Calculated properties

Crystal; Symmetry; Functional; Remark; Bulk over shear modulus; Longitudinal sound speed [km/s]; Transverse sound speed [km/s]; Mean sound speed [km/s]; Debye temperature [K]; Minimum lattice thermal conductivity [W/(m K)]
Pt2MgScCa; I-4m2; DFT (r2SCAN); metallic, and in good metals electrons carry most of the heat; 3.24; 3.97; 1.86; 2.09; 224; 0.56
Sc4Mg3Au; P4/mmm; DFT (r2SCAN); metallic, and in good metals electrons carry most of the heat; 1.82; 5.02; 2.83; 3.15; 334; 0.76
AlInBa3Si2; Imm2; DFT (r2SCAN); metallic, and in good metals electrons carry most of the heat; 1.63; 3.89; 2.26; 2.51; 233; 0.46
Ni13Er4C4; Cmmm; DFT (r2SCAN); metallic, and in good metals electrons carry most of the heat; 2.43; 5.40; 2.78; 3.12; 401; 1.1
Ta2BaK2O7; I4/mmm; DFT (r2SCAN); -; 1.84; 5.41; 3.04; 3.38; 410; 1.1
BaTiS3; P21/m; r2SCAN+rVV10; -; 2.28; 4.04; 2.13; 2.38; 245; 0.55
Al3Nb3N; Fd-3m; DFT (r2SCAN); metallic, and in good metals electrons carry most of the heat; 1.50; 7.73; 4.59; 5.08; 623; 1.6
Ba5Ge2N6; C2/c; DFT (r2SCAN); -; 2.71; 4.20; 2.09; 2.34; 256; 0.63